Simulation summary

Crystal	Space group	Functional	ρ(300 K) for 8 nm × 8 nm wire from r2SCAN [μΩ-cm]
KIr2As2	I4/mmm	r²SCAN	44.6